We ran WC on SrMoNO2 [P4/mmm] and found that its DOS near EF (about ±0.2 eV) is 0.223 states/eV per atom.
When Pd5CuAu6 [Immm] is calculated with r2SCAN, the heat of formation is -0.10 eV/atom.